At the HSE06 level, DyAsO4 (I41/amd) (remark: 4f levels left out) shows a calculated band gap of 6.27 eV.

At the HSE06 level, MgPbSSe (R3m) shows a calculated band gap of 1.29 eV.

At the HSE06 level, a sheet of As3Sb3Se4Te5 shows a calculated band gap of 0.91 eV.

At the HSE06 level, TlBi$_3$O$_4$Br$_2$ (Amm2) shows a calculated band gap of 2.34 eV.

According to GW (G0W0@PBEsol), LiI (lithium iodide) (Fm$\bar{3}$m) has a calculated band gap of 5.99 eV. Experimentally, it has a band gap of 6.1 eV (NaCl structure).

According to HSE03, GaAlBAs$_3$ (P3m1) has a calculated band gap of 0.79 eV.

According to HSE06, Ag$_3$PbSeI$_3$ (R3m) has a calculated band gap of 1.64 eV.

According to r2SCAN, YScSi$_3$ (Pmma) has a calculated band gap of 0.00 eV.

At the HSE06 level, Cs2ZrF6 (P-3m1) shows a calculated band gap of 9.22 eV.

At the GW (G0W0@PBE) level, BaMg$_2$Sb$_2$ (P$\bar{3}$m1) (at 1.5 GPa) shows a calculated band gap of 1.32 eV.

At the HSE06 level, CdBrCl (R3m) shows a calculated band gap of 4.20 eV.

According to DD-r2SCANH with spin-orbit coupling, Cs2MoSe4 (Pnma) has a calculated band gap of 2.43 eV.